Computed values

* 4H-SiC (P63mc), P on C's site next to interstitial O: HSE06 hybrid DFT E_bind (Fermi energy at the conduction band edge, isolated defects minus complex) 0.96 eV, E_bind (neutral pair from neutral constituents, isolated defects minus complex) 0.01 eV
* (110) Al8Mn4Yb surface (I4/mmm), top layer 2 Al, then 2 Al and YbMn2: r2SCAN meta-GGA work function φ 4.43 eV